DFT results

1. orthorhombic LaCoNi<sub>4</sub> in Cmmm, No. 65, j: 1.1, double counting: fixed, bands: r2scan, kelvin: 600: r²SCAN+DMFT at 600 K with J = 1.1 eV and a fixed double counting resistivity's change with a tenth of the assumed scattering rate 42 %, paramagnet's electronic thermal conductivity at 600 K by DMFT 21.2 W/(m K)